First-principles data

## Y10RuGa3 (P6_3/mmc)
DFT-r2SCAN results
resistivity times mean free path along worst axis: 47.4 ×10⁻¹⁶ Ω m²

## Ag2SnTeS2 (Imm2)
r2SCAN+SOC results
remark: The undoped crystal's own electrons and holes change the coefficient by 10 μV/K or more up to 10¹⁹ per cm³ at 600 K and up to 10¹⁹ at 900 K, and the second set's often at heavier doping and lower temperature too. Those values, of which some even have their sign reversed, hang on the gap, and on giving electrons and holes the same relaxation time. r2SCAN usually makes a gap too narrow. HSE06 gives these bands a gap of 0.94 eV
undoped Seebeck coefficient (a, 300 K): -166 μV/K
undoped Seebeck coefficient (a, 600 K): -101 μV/K
undoped Seebeck coefficient (a, 900 K): -93 μV/K
undoped Seebeck coefficient (b, 300 K): -667 μV/K
undoped Seebeck coefficient (b, 600 K): -360 μV/K
undoped Seebeck coefficient (b, 900 K): -259 μV/K